Simulation summary

Within r²SCANh, triclinic MgSO3·5H2O (P1) is found to have a net moment of 0.00 μB/atom.